Calculated properties

r2SCAN+rVV10 gives MnGa2S4 [P-3m1, #164] (remark: not the ground state) a unit cell volume of 144.0 Å³, a number of atoms in the cell of 7 and a volume per atom of 20.58 Å³.
r2SCAN gives TiTa4AlGe2 [I4/mcm] a unit cell volume of 528.3 Å³, a number of formula units Z of 4 and a volume per atom of 16.51 Å³.